double perovskite La2NiPtO6
functional: DFT-PBEsol
unit cell volume (Z = 2): 243.6 Å³
volume per atom: 12.18 Å³

scheelite-type PbWO4
functional: PET-OMAD-S (machine-learned potential)
cell volume V: 356.3 Å³
number of formula units Z: 4
volume per atom: 14.84 Å³